First-principles data

## MgAl2SiN4 (I-42m), at 600 K
DFT (r2SCAN) results
cutoff frequency for 50% of the phonon heat transport: 178 cm-1
cutoff frequency for 90% of the phonon heat transport: 397 cm-1